Simulation summary

Formula; Space group; Case; Method; Remark; Result
SnCaSr; Pnma; H_i, in the growth that favours it most; r2SCAN with HSE06 band edges; further charges may be stable; "formation energy with Fermi level at valence band top (charge +1) 0.77 eV; formation energy with Fermi level at valence band top (charge -1) 0.93 eV"
Zn2Cu2Ca3As4; P-3m1; Li_Ca, site 2c at 0 0 0.27, in the growth that favours it most; r2SCAN with HSE06 band edges; -; "formation energy with Fermi level at valence band top (charge 0) -0.03 eV; formation energy with Fermi level at valence band top (charge -1) -0.01 eV"
CaMgSi2O6 (calcium magnesium metasilicate); C2/c; N_O, site 8f at 0.15 0.49 0.43, in the growth that favours it most; r2SCAN with HSE06 band edges; -; "formation energy with Fermi level at valence band top (charge +1) 0.74 eV; formation energy with Fermi level at valence band top (charge 0) 2.12 eV; formation energy with Fermi level at valence band top (charge -1) 4.98 eV"
HgIn4P4S; R3m; In vacancy, site 3a at 0 0 0.6, in the growth that favours it most; r2SCAN+rVV10 with HSE06 band edges; -; "formation energy with Fermi level at valence band top (charge +1) 2.16 eV; formation energy with Fermi level at valence band top (charge -2) 4.55 eV; formation energy with Fermi level at valence band top (charge -3) 5.49 eV"
ordered BaSe0.5S0.5; R-3m; Eu_Ba, in the growth that favours it most; r2SCAN+rVV10 with HSE06 band edges; -; "formation energy with Fermi level at valence band top (charge +2) -0.55 eV; formation energy with Fermi level at valence band top (charge +1) -0.89 eV; formation energy with Fermi level at valence band top (charge 0) 0.20 eV"
Na14Mg2Te9; P-3; Na vacancy, site 2c at 0 0 0.25, in the growth that favours it most; r2SCAN+rVV10 with HSE06 band edges; further charges may be stable; "formation energy with Fermi level at valence band top (charge 0) 1.00 eV; formation energy with Fermi level at valence band top (charge -1) 1.95 eV"
CaBa2Te3; P-3m1; I_Te, site 2d at 1/3 2/3 0.86, in the growth that favours it most; r2SCAN+rVV10 with HSE06 band edges; -; "formation energy with Fermi level at valence band top (charge +1) -1.96 eV; formation energy with Fermi level at valence band top (charge 0) 0.19 eV"
In2Zn3Se6; R3; Li_Zn, in the growth that favours it most; r2SCAN+rVV10 with HSE06 band edges; further charges may be stable; "formation energy with Fermi level at valence band top (charge +1) 1.57 eV; formation energy with Fermi level at valence band top (charge 0) 0.75 eV; formation energy with Fermi level at valence band top (charge -1) 1.40 eV"
In3AsSe6; P-1; Ge on As's site, in the growth that favours it most; r2SCAN+rVV10 with HSE06 band edges; further charges may be stable; "formation energy with Fermi level at valence band top (charge +1) 0.11 eV; formation energy with Fermi level at valence band top (charge 0) 0.76 eV; formation energy with Fermi level at valence band top (charge -1) 1.37 eV"
GaInCuAgTe4; I-4; Ga_In, in the growth that favours it most; r2SCAN+rVV10 with HSE06 band edges; -; formation energy with Fermi level at valence band top (charge 0) 0.05 eV
Si (silicon); -; Al_Si, in the growth that favours it most; r2SCAN with HSE06 band edges; -; "formation energy with Fermi level at valence band top (charge 0) 1.31 eV; formation energy with Fermi level at valence band top (charge -1) 1.45 eV"
andalusite (Al2SiO5); -; H_i, in the growth that favours it most; r2SCAN with HSE06 band edges; -; "formation energy with Fermi level at valence band top (charge +1) -2.30 eV; formation energy with Fermi level at valence band top (charge 0) 2.96 eV; formation energy with Fermi level at valence band top (charge -1) 6.64 eV"
LiScO2 (lithium scandate); I4_1/amd; Va_O, in the growth that favours it most; r2SCAN with HSE06 band edges; further charges may be stable; "formation energy with Fermi level at valence band top (charge +2) -6.84 eV; formation energy with Fermi level at valence band top (charge +1) -3.60 eV; formation energy with Fermi level at valence band top (charge 0) 0.68 eV"
In2TeSe4; I4/m; Ni_Te, in the growth that favours it most; r2SCAN+rVV10 with HSE06 band edges; further charges may be stable; "formation energy with Fermi level at valence band top (charge 0) 1.01 eV; formation energy with Fermi level at valence band top (charge -1) 2.61 eV; formation energy with Fermi level at valence band top (charge -2) 5.46 eV"
Bi2Si3O9; P6_3/m; Pb_Bi, in the growth that favours it most; r2SCAN with HSE06 band edges; -; "formation energy with Fermi level at valence band top (charge +1) 0.76 eV; formation energy with Fermi level at valence band top (charge 0) 1.29 eV; formation energy with Fermi level at valence band top (charge -1) 2.67 eV"
Sm2O2CN2; P-3m1; Sm_i, in the growth that favours it most; r2SCAN with HSE06 band edges; further charges may be stable; "formation energy with Fermi level at valence band top (charge +3) -3.52 eV; formation energy with Fermi level at valence band top (charge +2) -0.80 eV; formation energy with Fermi level at valence band top (charge +1) 1.93 eV; formation energy with Fermi level at valence band top (charge 0) 5.60 eV; formation energy with Fermi level at valence band top (charge -1) 9.80 eV; formation energy with Fermi level at valence band top (charge -2) 14.25 eV"
SnCdCu2Se2S2; C2; F_S, in the growth that favours it most; r2SCAN with HSE06 band edges; -; "formation energy with Fermi level at valence band top (charge +1) 0.56 eV; formation energy with Fermi level at valence band top (charge -1) 2.05 eV"
Na4PbO4 (sodium orthoplumbate); P-1; Na_i, in the growth that favours it most; r2SCAN with HSE06 band edges; further charges may be stable; formation energy with Fermi level at valence band top (charge +1) -1.61 eV
Bi2TeO6; P21/c; Te on Bi's site, in equilibrium with the phases into which the crystal would decompose; r2SCAN with HSE06 band edges; further charges may be stable; "formation energy with Fermi level at valence band top (charge +1) -1.24 eV; formation energy with Fermi level at valence band top (charge 0) 2.56 eV; formation energy with Fermi level at valence band top (charge -1) 5.78 eV"
MgBa2As2; Cmc2_1; H_i, in the growth that favours it most; r2SCAN+rVV10 with HSE06 band edges; -; "formation energy with Fermi level at valence band top (charge +1) 0.45 eV; formation energy with Fermi level at valence band top (charge -1) 1.89 eV"
calcite-type scandium borate; -; C_O, in the growth that favours it most; r2SCAN with HSE06 band edges; -; "formation energy with Fermi level at valence band top (charge +4) -5.11 eV; formation energy with Fermi level at valence band top (charge +3) -3.70 eV; formation energy with Fermi level at valence band top (charge +2) -1.72 eV; formation energy with Fermi level at valence band top (charge +1) 1.26 eV; formation energy with Fermi level at valence band top (charge -1) 8.09 eV; formation energy with Fermi level at valence band top (charge -2) 12.61 eV"
wurtzite indium phosphide; -; C_P, in the growth that favours it most; r2SCAN+rVV10 with HSE06 band edges; -; "formation energy with Fermi level at valence band top (charge 0) 3.02 eV; formation energy with Fermi level at valence band top (charge -1) 3.08 eV"
Sr2MgMoO6 (strontium magnesium molybdate); I4/m; Sr_Mg, in the growth that favours it most; r2SCAN with HSE06 band edges; -; "formation energy with Fermi level at valence band top (charge +1) 1.37 eV; formation energy with Fermi level at valence band top (charge 0) 2.35 eV"
gamma-Ge3N4; Fd-3m; Al on Ge's site, site 16d at 0.5 0.5 0.5, in equilibrium with the phases into which the crystal would decompose; r2SCAN with HSE06 band edges; further charges may be stable; "formation energy with Fermi level at valence band top (charge 0) 1.96 eV; formation energy with Fermi level at valence band top (charge -1) 2.35 eV"